Simulation summary

We ran r²SCAN+U+rVV10 on Rb3CrCl7 in P4/mbm and found that its chromium electric field gradient (Vzz) is -4.92 ×10²¹ V/m², its ηQ(Cr) is 0.10, its abs(CQ) for Cr is 17.9 MHz and its highest zero-field quadrupole resonance frequency of the Cr nuclei is 8.95 MHz.
When La5CTe4 in I4 is calculated with r²SCAN+rVV10, the carbon electric field gradient (Vzz) is 1.19 ×10²¹ V/m², the ηQ(C) is 0.00, the tellurium electric field gradient (Vzz) is -3.87 ×10²¹ V/m² and the ηQ(Te) is 0.95.
We ran DFT-r2SCAN on KAm2F8 in C2/m and found that its potassium electric field gradient (Vzz) is -0.63 ×10²¹ V/m², its ηQ(K) is 0.50, its abs(CQ) for K is 0.913 MHz and its highest zero-field quadrupole resonance frequency of the K nuclei is 0.475 MHz.
We ran DFT-r2SCAN on Zr4GaAl in P4/mcc and found that its zirconium electric field gradient (Vzz) is 9.20 ×10²¹ V/m², its ηQ(Zr) is 0.18, its abs(CQ) for Zr is 39.2 MHz, its highest zero-field quadrupole resonance frequency of the Zr nuclei is 11.7 MHz, its gallium electric field gradient (Vzz) is 7.53 ×10²¹ V/m² and its ηQ(Ga) is 0.00.
When ZrVO4 in P21/c is calculated with r²SCAN+U, the zirconium electric field gradient (Vzz) is 13.6 ×10²¹ V/m², the ηQ(Zr) is 0.17, the abs(CQ) for Zr is 57.9 MHz, the highest zero-field quadrupole resonance frequency of the Zr nuclei is 17.3 MHz, the vanadium electric field gradient (Vzz) is -6.41 ×10²¹ V/m² and the ηQ(V) is 0.87.
We ran DFT-r2SCAN on Cs2Ge4O7 in P-3m1 and found that its cesium electric field gradient (Vzz) is 3.26 ×10²¹ V/m², its ηQ(Cs) is 0.00, its abs(CQ) for Cs is 0.270 MHz and its highest zero-field quadrupole resonance frequency of the Cs nuclei is 0.058 MHz.
When Mg2Ni2Al in C2/c is calculated with DFT-r2SCAN, the magnesium electric field gradient (Vzz) is 1.30 ×10²¹ V/m², the ηQ(Mg) is 0.85, the abs(CQ) for Mg is 6.26 MHz, the highest zero-field quadrupole resonance frequency of the Mg nuclei is 1.70 MHz, the nickel electric field gradient (Vzz) is -3.51 ×10²¹ V/m² and the ηQ(Ni) is 0.43.
We ran r²SCAN+U+rVV10 on MnNpI6 in P-31m and found that its manganese electric field gradient (Vzz) is -0.38 ×10²¹ V/m², its ηQ(Mn) is 0.03, its abs(CQ) for Mn is 3.03 MHz, its highest zero-field quadrupole resonance frequency of the Mn nuclei is 0.909 MHz, its iodine electric field gradient (Vzz) is -21.8 ×10²¹ V/m² and its ηQ(I) is 0.62.
When Mg2NiCu in P4/mmm is calculated with DFT-r2SCAN, the magnesium electric field gradient (Vzz) is -0.04 ×10²¹ V/m², the copper electric field gradient (Vzz) is -0.47 ×10²¹ V/m², the ηQ(Cu) is 0.00, the abs(CQ) for Cu is 2.48 MHz and the highest zero-field quadrupole resonance frequency of the Cu nuclei is 1.24 MHz.
We ran r²SCAN+U on Zn2NpO2(PO4)2 in C2/m and found that its zinc electric field gradient (Vzz) is 8.06 ×10²¹ V/m², its ηQ(Zn) is 0.17, its abs(CQ) for Zn is 23.8 MHz, its highest zero-field quadrupole resonance frequency of the Zn nuclei is 7.09 MHz, its phosphorus electric field gradient (Vzz) is 0.41 ×10²¹ V/m² and its ηQ(P) is 0.04.
When Ba2Zn3In4Al in P-4m2 is calculated with DFT-r2SCAN, the barium electric field gradient (Vzz) is 3.82 ×10²¹ V/m², the ηQ(Ba) is 0.40, the abs(CQ) for Ba is 21.8 MHz, the highest zero-field quadrupole resonance frequency of the Ba nuclei is 11.2 MHz, the aluminum electric field gradient (Vzz) is -1.70 ×10²¹ V/m² and the ηQ(Al) is 0.00.
We ran r²SCAN+rVV10 on ordered VSe1.5S0.5 in P-6m2 and found that its sulfur electric field gradient (Vzz) is -5.18 ×10²¹ V/m², its ηQ(S) is 0.00, its abs(CQ) for S is 8.69 MHz and its highest zero-field quadrupole resonance frequency of the S nuclei is 4.35 MHz.
We ran DFT-r2SCAN on Bi2CmO4I in P4/mmm and found that its bismuth electric field gradient (Vzz) is -17.4 ×10²¹ V/m², its ηQ(Bi) is 0.00, its abs(CQ) for Bi is 178 MHz, its highest zero-field quadrupole resonance frequency of the Bi nuclei is 29.6 MHz, its oxygen electric field gradient (Vzz) is 7.01 ×10²¹ V/m² and its ηQ(O) is 0.82.
We ran DFT-r2SCAN on MgAg3Al3 in R-3 and found that its aluminum electric field gradient (Vzz) is -2.64 ×10²¹ V/m², its ηQ(Al) is 0.43, its abs(CQ) for Al is 9.34 MHz and its highest zero-field quadrupole resonance frequency of the Al nuclei is 2.71 MHz.
We ran DFT-r2SCAN on Ba8PtSi2O14 in C2/m and found that its silicon electric field gradient (Vzz) is -0.61 ×10²¹ V/m² and its ηQ(Si) is 0.46.
When ScAl3Ge3 in R-3 is calculated with DFT-r2SCAN, the scandium electric field gradient (Vzz) is 0.51 ×10²¹ V/m², the ηQ(Sc) is 0.00, the abs(CQ) for Sc is 2.69 MHz, the highest zero-field quadrupole resonance frequency of the Sc nuclei is 0.576 MHz, the aluminum electric field gradient (Vzz) is -0.52 ×10²¹ V/m² and the ηQ(Al) is 0.76.